First-principles data

Calculations on SrLaIr2Ge4 [Amm2] with PET-OMAD-S (machine-learned potential) yield a unit cell volume of 330.6 Å³ and a number of formula units Z of 2.

Calculations on AuRbS [P-6m2] with r²SCAN+rVV10 yield a unit cell volume of 78.36 Å³ and a number of formula units Z of 1.

Calculations on SnLa3 [Pm-3m] with r2SCAN yield a unit cell volume (4 atoms) of 128.6 Å³ and a volume per atom of 32.15 Å³.

With LDA, we obtain for hcp Li [P63/mmc] a unit cell volume of 38.26 Å³ and a number of atoms in the cell of 2.

Calculations on Ti2ZrN3 [P-3m1] with PBEsol yield a unit cell volume (Z = 1) of 60.86 Å³.

With MACE-MPA-0 (machine-learned potential), we obtain for Co4SnGe [P-6m2] a unit cell volume of 76.25 Å³, a number of formula units Z of 1 and a volume per atom of 12.71 Å³.

With r2SCAN, we obtain for BeNb2 [I4/mcm] a unit cell volume of 178.1 Å³ and a number of formula units Z of 4.

Calculations on In32P31S [P-43m] with r²SCAN+rVV10 yield a unit cell volume (Z = 1) of 1642 Å³.

With r2SCAN, we obtain for NaAlO2 [Fd-3m] a unit cell volume (Z = 16) of 588.2 Å³ and a volume per atom of 9.190 Å³.

Calculations on YBr3 [R-3] with r²SCAN+D3(BJ) yield a unit cell volume (hexagonal axes) of 832.3 Å³ and a number of atoms in the cell of 24.

With PBE, we obtain for NiSmB2 [P41] a unit cell volume of 227.8 Å³ and a number of formula units Z of 4.

Calculations on LiIn [Fd-3m] with r²SCAN+D4 yield a unit cell volume of 314.7 Å³ and a number of formula units Z of 8.

Calculations on NdFeO3 [Pnma] with r2SCAN yield a unit cell volume (Z = 4) of 237.0 Å³.

Calculations on W4Mo5 [I4/mmm] with r2SCAN yield a unit cell volume of 283.5 Å³, a number of formula units Z of 2 and a volume per atom of 15.75 Å³.

With HSE06, we obtain for Sc2TlRbS4 [P-6m2] a unit cell volume of 190.3 Å³ and a number of formula units Z of 1.

Calculations on InAg5Cr4 [P4/mmm] with PBE yield a unit cell volume of 177.9 Å³ and a number of formula units Z of 1.

Calculations on Al3In2As4Sb [R3m] with PET-MAD-S 1.6 (machine-learned potential) yield a unit cell volume (hexagonal axes) of 789.6 Å³, a number of formula units Z of 3 and a volume per atom of 26.32 Å³.

Calculations on Ba4Ge2Te5Se3 [P1] with r2SCAN yield a unit cell volume of 501.3 Å³, a number of atoms in the cell of 14 and a volume per atom of 35.81 Å³.

With AM05, we obtain for V2Ga [I4/mmm] a unit cell volume (Z = 2) of 80.62 Å³.

With PBE+D3(BJ), we obtain for Mo3SnW4S16 [P-6m2] a unit cell volume (Z = 1) of 431.3 Å³ and a volume per atom of 17.97 Å³.

With PET-OMat-S (machine-learned potential), we obtain for GaAuLaCa [P42/mmc] a unit cell volume (8 atoms) of 208.7 Å³ and a volume per atom of 26.08 Å³.

With PBEsol, we obtain for ordered Ta0.75Nb1.25N3 [Pm] a unit cell volume of 196.8 Å³, a number of atoms in the cell of 20 and a volume per atom of 9.839 Å³.

Calculations on In4HgAs4Se [R3m] with HSE06 yield a unit cell volume (hexagonal axes) of 860.7 Å³ and a number of formula units Z of 3.

With r2SCAN, we obtain for CrHo2O6 [I41/acd] a unit cell volume of 884.2 Å³ and a number of atoms in the cell of 72.